Simulation summary

BaPt4In6 (P-6m2) | r²SCAN | electrons per atom (filled shells, Ba 5p): 5.9 | band centre from the Fermi level (filled shells, Ba 5p): -13.58 eV | electrons per atom (filled shells, Pt 5d): 9.1 | band centre from the Fermi level (filled shells, Pt 5d): -3.30 eV | electrons per atom (filled shells, In 5s): 1.1 | band centre from the Fermi level (filled shells, In 5s): -5.81 eV